Calculated properties

Calculations on Sc4Mg3Al in P4/mmm with r2SCAN yield an energy above the ground-state hull of 15 meV per atom, a cohesive energy of the solid of 3.26 eV/atom, a total DOS at the Fermi energy of 0.74 per eV per atom, a bare Sommerfeld coefficient of 13.92 mJ/(mol K²) and a density of 2.62 g/cm³.
With r2SCAN, we obtain for Li3MnU2Se6 in C2/m an energy above the ground-state hull of 12 meV per atom, a cohesive energy of the solid of 4.28 eV/atom, a total DOS at the Fermi energy of 0.20 per eV per atom, a bare Sommerfeld coefficient of 5.6 mJ/(mol K²), a density of 6.19 g/cm³ and a ΔH_f (incl. SOC) of -1.435 eV/atom.
With r2SCAN, we obtain for NiPSe in P213 an energy above the ground-state hull of 60 meV per atom, a cohesive energy of the solid of 3.84 eV/atom, a total DOS at the Fermi energy of 0.54 per eV per atom, a bare Sommerfeld coefficient of 3.78 mJ/(mol K²) and a density of 6.06 g/cm³.
Calculations on Mg6Ir7Al16 in Fm-3m with r2SCAN yield an energy above the ground-state hull of 0.0 meV per atom, a cohesive energy of the solid of 4.75 eV/atom, a total DOS at the Fermi energy of 0.40 per eV per atom, a bare Sommerfeld coefficient of 27.5 mJ/(mol K²), a density of 6.93 g/cm³ and a ΔH_f (incl. SOC) of -0.695 eV/atom.
Calculations on Nb5Se2S2 in C2/m with r2SCAN yield an energy above the ground-state hull of 17 meV per atom, a cohesive energy of the solid of 5.71 eV/atom, a total DOS at the Fermi energy of 0.52 per eV per atom, a bare Sommerfeld coefficient of 10.98 mJ/(mol K²) and a density of 7.02 g/cm³.
With r2SCAN, we obtain for YbAg2Si2 in I4/mmm an energy above the ground-state hull of 0.0 meV per atom, a cohesive energy of the solid of 3.77 eV/atom, a total DOS at the Fermi energy of 0.45 per eV per atom, a bare Sommerfeld coefficient of 5.35 mJ/(mol K²), a density of 7.98 g/cm³ and a ΔH_f (incl. SOC) of -0.359 eV/atom.
With r2SCAN, we obtain for Pr4MgCo in F-43m an energy above the ground-state hull of 17 meV per atom, a total DOS at the Fermi energy of 0.78 per eV per atom, a bare Sommerfeld coefficient of 10.98 mJ/(mol K²), a density of 6.11 g/cm³ and a total moment (4f moments not included) of 0.00 μB per formula unit.
With r2SCAN, we obtain for Y2MnC2 in C2/m an energy above the ground-state hull of 30 meV per atom, a cohesive energy of the solid of 5.71 eV/atom, a total DOS at the Fermi energy of 0.29 per eV per atom, a bare Sommerfeld coefficient of 3.40 mJ/(mol K²) and a density of 5.21 g/cm³.